Compound  Space group  Functional  Result
LiNdSe2  I41/amd, No. 141  r2SCAN+rVV10  cell volume V 401.1 Å³; number of atoms in the cell 16
tetradymite-type Bi2Te2Se  R-3m  optB86b-vdW  conventional cell volume (hexagonal axes) 491.8 Å³; number of formula units Z 3; volume per atom 32.79 Å³